Simulation summary

rhombohedral GeTe, +1.5% biaxial strain in the (0001) plane, other dimensions held by DFT (PBEsol) => energy relative to the unstrained cell 4.453 meV/atom, mean in-plane stress, positive in tension 1.742 GPa
clausthalite (PbSe), -1% biaxial strain in the (111) plane by DFT (PBEsol) => energy relative to the unstrained cell 1.279 meV/atom, mean in-plane stress, positive in tension -0.658 GPa
CaF2 [Fm-3m], +3% biaxial strain in the (001) plane by DFT-LDA => energy relative to the unstrained cell 13.96 meV/atom, mean in-plane stress, positive in tension 5.565 GPa
CdPb3Te4 [Pm-3m], +0.8% biaxial strain in the (001) plane by PET-OMAD-S (machine-learned potential) => energy relative to the unstrained cell 1.489 meV/atom, mean in-plane stress, positive in tension 0.917 GPa
Ti2V2Si3Pd [Pm], -1% uniaxial strain along [001] by MACE-MPA-0 (machine-learned potential) => energy relative to the unstrained cell 0.373 meV/atom, uniaxial stress, positive in tension -0.797 GPa
ordered Sc0.5Al0.5N [R3m], +1.6% uniaxial strain along [1-100] by PET-MAD-S 1.6 (machine-learned potential) => energy relative to the unstrained cell 2.110 meV/atom, uniaxial stress, positive in tension 3.385 GPa
AlB2N2P [P3m1], -3% biaxial strain in the (0001) plane, other dimensions held by LAK => energy relative to the unstrained cell 29.85 meV/atom, mean in-plane stress, positive in tension -17.16 GPa
antifluorite Mg2Si, +3% uniaxial strain along [111] by RPBE => energy relative to the unstrained cell 5.875 meV/atom, uniaxial stress, positive in tension 2.782 GPa
CuGaSe2 [P4/mmm], -3% uniaxial strain along [001] by PET-MAD-S 1.6 (machine-learned potential) => energy relative to the unstrained cell 5.933 meV/atom, uniaxial stress, positive in tension -3.700 GPa
Pt3In5Al [P3m1], -1% uniaxial strain along [0001] by DFT (PBEsol) (remark: doubtful) => energy relative to the unstrained cell 0.817 meV/atom
GeSi6 [R3m], +1% biaxial strain in the (0001) plane by MACE-MPA-0 (machine-learned potential) => energy relative to the unstrained cell 2.424 meV/atom, mean in-plane stress, positive in tension 1.833 GPa
rutile SnO2, -1.5% biaxial strain in the (001) plane by DFT (PBEsol) => energy relative to the unstrained cell 5.474 meV/atom, mean in-plane stress, positive in tension -4.533 GPa
ScAuGe [P63mc], +1% biaxial strain in the (0001) plane, other dimensions held by DFT (PBE) => energy relative to the unstrained cell 3.096 meV/atom, mean in-plane stress, positive in tension 2.674 GPa
ZnTe [F-43m], +1% biaxial strain in the (111) plane by RPBE => energy relative to the unstrained cell 1.583 meV/atom, mean in-plane stress, positive in tension 0.804 GPa
In2Al2AsPSb2 [Pmm2], -4.5% uniaxial strain along [100], other dimensions held by PET-MAD-S 1.6 (machine-learned potential) => energy relative to the unstrained cell 17.32 meV/atom, uniaxial stress, positive in tension -4.485 GPa
cubic BaF2, -1.2% uniaxial strain along [001] by WC => energy relative to the unstrained cell 0.588 meV/atom, uniaxial stress, positive in tension -0.796 GPa
Ta3VO10 [Pm], -2% uniaxial strain along [010] by DFT (PBE) => energy relative to the unstrained cell 4.006 meV/atom, uniaxial stress, positive in tension -4.467 GPa
alpha-NiS [P63/mmc], +1.2% biaxial strain in the (11-20) plane by PET-OMat-S (machine-learned potential) => energy relative to the unstrained cell 1.350 meV/atom, mean in-plane stress, positive in tension 1.377 GPa
alpha-MoSi2, -0.8% uniaxial strain along [110] by PET-OMAD-S (machine-learned potential) => energy relative to the unstrained cell 1.078 meV/atom, uniaxial stress, positive in tension -3.241 GPa
InAlO3 [R3m], -1.5% biaxial strain in the (0001) plane, other dimensions held by rev-vdW-DF2 => energy relative to the unstrained cell 7.835 meV/atom, mean in-plane stress, positive in tension -7.213 GPa
beta-Sn [I41/amd], +0.8% biaxial strain in the (001) plane by WC (remark: doubtful) => energy relative to the unstrained cell 1.220 meV/atom
Nb3V2N5 [Amm2], +1% biaxial strain in the (100) plane by PET-OMat-S (machine-learned potential) => energy relative to the unstrained cell 4.421 meV/atom, mean in-plane stress, positive in tension 6.761 GPa
ordered Sc0.5In0.5N [P3m1], +2.4% biaxial strain in the (0001) plane by DFT (PBE) => energy relative to the unstrained cell 10.53 meV/atom, mean in-plane stress, positive in tension 4.391 GPa